CsRbSnFI₅ in #44 by DFT (r2SCAN) -> volume of the unit cell 784.7 Å³, number of atoms in the cell 18
Li₂IBr in #122 by DFT (r2SCAN) -> unit cell volume 461.6 Å³, number of atoms in the cell 16, volume per atom 28.85 Å³
TiOsIrAl in #216 by PET-OMAD-S+D3(BJ) (machine-learned potential) -> unit cell volume 215.6 Å³, number of atoms in the cell 16
CaCoSi in #129 by r2SCAN+rVV10 -> volume of the unit cell 112.5 Å³, number of formula units Z 2